First-principles data

Formula; Space group; Theory; Remark; Energy of mixing from Mo2Ge and Mo2B in the P-31m structure [meV/atom]
Mo6BGe2; P-31m; HISS; doubtful: the cell and its end members may not have kept one structure; 18.59